We ran MACE-MPA-0 (machine-learned potential) on cubic MoGe [P213] and found that its unit cell volume is 125.2 Å³ and its number of formula units Z is 4. We ran DFT (r2SCAN) on hexagonal lanthanum(III) bromide and found that its unit cell volume is 254.6 Å³, its number of atoms in the cell is 8 and its volume per atom is 31.83 Å³. We ran PET-OMAD-S+D3(BJ) (machine-learned potential) on trigonal WSSe [P-3m1] and found that its unit cell volume is 106.1 Å³ and its number of atoms in the cell is 6. When monoclinic Ag2In2SeSTe2 [C2] is calculated with hybrid DFT (HSE06), the unit cell volume is 482.5 Å³, the number of formula units Z is 2 and the volume per atom is 30.16 Å³. We ran DFT (r2SCAN) on hexagonal close-packed zirconium and found that its unit cell volume (2 atoms) is 47.00 Å³. When orthorhombic PdSbO4 [Cmmm] is calculated with DFT (r2SCAN), the unit cell volume is 139.1 Å³ and the number of atoms in the cell is 12. We ran r2SCAN+rVV10 on triclinic C30H40Br2O2S2 [P-1] and found that its unit cell volume is 698.4 Å³ and its number of atoms in the cell is 76. We ran HSEsol on trigonal Cs2RbI3 [P-3m1] and found that its unit cell volume (6 atoms) is 321.8 Å³ and its volume per atom is 53.64 Å³. We ran DFT (PBE) on orthorhombic CdAuI3 [Fddd] and found that its unit cell volume (80 atoms) is 8933 Å³. We ran DFT (r2SCAN) on orthorhombic palladium silicide (Pd2Si) [Pnnm] and found that its unit cell volume is 89.93 Å³ and its number of atoms in the cell is 6. We ran PBEsol+D3(BJ)-ATM on hexagonal Sc3Pd2Al3Ga [P-6] and found that its unit cell volume is 151.7 Å³ and its number of formula units Z is 1. When orthorhombic nickel monoboride (NiB) [Cmcm] is calculated with DFT (PBEsol), the unit cell volume is 62.76 Å³ and the number of atoms in the cell is 8.